Computed values

When Mn2CuSb3 (P-4m2, tetragonal) is calculated with r2SCAN meta-GGA, the hyperbolic spectral bandwidth Δ(ħω) is 0.00 eV and the average imaginary part of the interband relative permittivity (800–2500 nm) is 50.
We ran r2SCAN meta-GGA on Sr2MgPd4Al3 (P-4m2) and found that its hyperbolic spectral bandwidth Δ(ħω) is 0.00 eV and its average imaginary part of the interband relative permittivity (800–2500 nm) is 39.
We ran r2SCAN meta-GGA on Sc4AsS4 (I4/m, tetragonal) and found that its hyperbolic spectral bandwidth Δ(ħω) is 0.00 eV and its average imaginary part of the interband relative permittivity (800–2500 nm) is 3.6.
When LaRh3Bi (Imma, orthorhombic) is calculated with r2SCAN meta-GGA, the hyperbolic spectral bandwidth Δ(ħω) is 0.00 eV and the average imaginary part of the interband relative permittivity (800–2500 nm) is 46.
We ran r2SCAN meta-GGA on YMgRu (P21/c) and found that its hyperbolic spectral bandwidth Δ(ħω) is 0.00 eV and its average imaginary part of the interband relative permittivity (800–2500 nm) is 36.
When K2PdVSe4 (Fddd, orthorhombic) is calculated with r2SCAN+rVV10, the hyperbolic spectral bandwidth Δ(ħω) is 0.00 eV and the average imaginary part of the interband relative permittivity (800–2500 nm) is 4.4.
We ran r2SCAN meta-GGA on Sc2FeRu3 (R-3m, rhombohedral) and found that its hyperbolic spectral bandwidth Δ(ħω) is 0.00 eV and its average imaginary part of the interband relative permittivity (800–2500 nm) is 60.
When Ca2Cu2Al (C2/c, monoclinic) is calculated with r2SCAN meta-GGA, the hyperbolic spectral bandwidth Δ(ħω) is 0.00 eV and the average imaginary part of the interband relative permittivity (800–2500 nm) is 42.
We ran r2SCAN meta-GGA on Mg3RhZn8 (R3m) and found that its hyperbolic spectral bandwidth Δ(ħω) is 0.00 eV and its average imaginary part of the interband relative permittivity (800–2500 nm) is 45.